Simulation summary

SevenNet-0 (machine-learned potential) run on ZrPdNiGe (zirconium palladium nickel germanide) (F-43m, #216) finished: lowest optical phonon at the zone centre (negative if imaginary) = 42.35 cm⁻¹